compound, theory, remark, result
Al0.1875Ga0.8125Sb/In0.6875Al0.125Ga0.1875As on AlAs0.125Sb0.875(001), HSE06+SOC, -, conduction band step from Al0.1875Ga0.8125Sb to In0.6875Al0.125Ga0.1875As -0.859 eV; valence band step from In0.6875Al0.125Ga0.1875As to Al0.1875Ga0.8125Sb 0.468 eV; calculated band gap of Al0.1875Ga0.8125Sb 0.805 eV; calculated band gap of In0.6875Al0.125Ga0.1875As 0.414 eV
"ZnxCd1−xSe (x = 0.5625)/Zn0.8125Cd0.125Mg0.0625Se interface, (001) orientation, at the in-plane lattice constant of Zn0.75Cd0.25Se", HSE06+SOC, -, conduction band step from Zn0.5625Cd0.4375Se to Zn0.8125Cd0.125Mg0.0625Se 0.302 eV; valence band step from Zn0.8125Cd0.125Mg0.0625Se to Zn0.5625Cd0.4375Se 0.0683 eV; calculated band gap of Zn0.5625Cd0.4375Se 1.79 eV; calculated band gap of Zn0.8125Cd0.125Mg0.0625Se 2.16 eV
"GaSb/InxGa1−xAs (x = 0.75) interface, (110) orientation, at the in-plane lattice constant of InP0.8125Sb0.1875", HSE06+SOC, -, conduction band step from GaSb to In0.75Ga0.25As -0.974 eV; valence band step from In0.75Ga0.25As to GaSb 0.711 eV; calculated band gap of GaSb 0.628 eV; calculated band gap of In0.75Ga0.25As 0.365 eV
"SrGeO3/KTaO3 interface, (001) orientation, at the in-plane lattice constant of SrTiO3", a dielectric-dependent hybrid+SOC, this method failed a lab check: barrier for electrons, conduction band step from SrGeO3 to KTaO3 1.204 eV
Zn0.625Cd0.375Te/Zn0.75Cd0.25S0.1875Se0.125Te0.6875 on Zn0.75Cd0.25Te(001), HSE06+SOC, -, conduction band step from Zn0.625Cd0.375Te to Zn0.75Cd0.25S0.1875Se0.125Te0.6875 -0.324 eV; valence band step from Zn0.75Cd0.25S0.1875Se0.125Te0.6875 to Zn0.625Cd0.375Te 0.156 eV; calculated band gap of Zn0.625Cd0.375Te 1.62 eV; calculated band gap of Zn0.75Cd0.25S0.1875Se0.125Te0.6875 1.45 eV
In0.5625Al0.0625Ga0.375As/In0.5625Al0.3125Ga0.125As on InP(001), HSE06+SOC, -, conduction band step from In0.5625Al0.0625Ga0.375As to In0.5625Al0.3125Ga0.125As 0.248 eV; valence band step from In0.5625Al0.3125Ga0.125As to In0.5625Al0.0625Ga0.375As 0.130 eV; calculated band gap of In0.5625Al0.0625Ga0.375As 0.691 eV; calculated band gap of In0.5625Al0.3125Ga0.125As 1.07 eV
"InxGa1−xAs (x = 0.9375)/AlAs1−xSbx (x = 0.9375) interface, (001) orientation, at the in-plane lattice constant of GaSb", HSE06+SOC, -, conduction band step from In0.9375Ga0.0625As to AlAs0.0625Sb0.9375 1.407 eV; valence band step from AlAs0.0625Sb0.9375 to In0.9375Ga0.0625As -0.146 eV; calculated band gap of In0.9375Ga0.0625As 0.241 eV; calculated band gap of AlAs0.0625Sb0.9375 1.502 eV
"In0.5625Ga0.4375As0.25Sb0.75/In0.375Al0.625As0.375Sb0.625 interface, (001) orientation, at the in-plane lattice constant of AlSb", HSE06+SOC, -, conduction band step from In0.5625Ga0.4375As0.25Sb0.75 to In0.375Al0.625As0.375Sb0.625 0.567 eV; valence band step from In0.375Al0.625As0.375Sb0.625 to In0.5625Ga0.4375As0.25Sb0.75 0.369 eV; calculated band gap of In0.5625Ga0.4375As0.25Sb0.75 0.183 eV; calculated band gap of In0.375Al0.625As0.375Sb0.625 1.119 eV